DFT results

Cs3PdAu2Br9 (space group P-3m1) | r2SCAN+rVV10 | CIE L* 45 | CIELAB a* (+ red, − green) 25 | CIE b* 4 | CIELAB chroma C* 25
CNb₂S MAX phase (space group No. 194) | r2SCAN | CIE L* 82 | CIELAB a* (+ red, − green) 1 | CIE b* 23 | CIELAB chroma C* 23
rhombohedral Co₃Ni (space group No. 166) | r2SCAN | CIE L* 83 | CIELAB a* (+ red, − green) 2 | CIE b* 3 | CIELAB chroma C* 4
monoclinic Cu₂In₂Pd₃ (space group No. 12) | r2SCAN | CIE L* 80 | CIELAB a* (+ red, − green) 2 | CIE b* 11 | CIELAB chroma C* 11
monoclinic Hf₂Si₄W₃ (space group No. 14) | r2SCAN | CIE L* 77 | CIELAB a* (+ red, − green) 2 | CIE b* 7 | CIELAB chroma C* 7
ZrPtIn2 (space group Cmcm) | r2SCAN | CIE L* 80 | CIELAB a* (+ red, − green) -3 | CIE b* 6 | CIELAB chroma C* 6
orthorhombic O₁₀Ru₃Sr₄ (space group No. 64) | r2SCAN | CIE L* 46 | CIELAB a* (+ red, − green) 5 | CIE b* -10 | CIELAB chroma C* 12
Sr2Ru2Rh3B4 (space group Fmmm) | r2SCAN | CIE L* 71 | CIELAB a* (+ red, − green) 7 | CIE b* 6 | CIELAB chroma C* 9